Calculated properties

Calculations on ZrSe2S [P2_1/m] (evaluated at temperature T = 600 K) with r2SCAN+rVV10 yield a median heat-carrier MFP of 29 nm, a thermal-conductivity-weighted median phonon group velocity of 2.3 km/s and a median τ_ph (heat carriers) of 11 ps. Calculations on Ag2In2Te3S [C2] with r2SCAN+rVV10 shifted to the HSE06 gap yield a calculated offset of the absorption onset above the band gap of 0.12 eV, an absorption threshold for vertical transitions at α = 10 μm⁻¹ of 2.20 eV, a direct-transition absorption coefficient α(589 nm) of 8.4 per μm and a maximum theoretical PV efficiency for a 0.5-micrometer-thick absorber (direct absorption only) of 29.3 %. Experimentally, LiGaGe (P63mc) has a density of 4.84 g/cm³ (hexagonal, from lattice constants). Calculations on LiGaGe [P6_3mc] with DFT-r2SCAN yield a shear elastic modulus of 47.9 GPa, a Young's modulus E of 114 GPa, a Poisson ratio (ν) of 0.19, a mass density of 4.85 g/cm³, a B of 60.5 GPa and an A^U of 0.12. Calculations on Sc5GaSb3 [Pnma] with DFT-r2SCAN yield a cell volume per atom of 22.9 Å³/atom.